Computed values

Boltzmann equation in r2SCAN+U run on Ca2CuNi2V3O12 (#15) finished: share of the lattice thermal conductivity that is tunnelling between modes in r2SCAN+U at 300 K = 38 %, mean width of the phonons, as a share of their frequency, in r2SCAN+U at 300 K = 2.9 %
Boltzmann equation in r2SCAN+U run on monoclinic copper(II) oxide finished: share of the lattice thermal conductivity that is tunnelling between modes in r2SCAN+U at 300 K = 0.00 %, mean width of the phonons, as a share of their frequency, in r2SCAN+U at 300 K = 0.9 %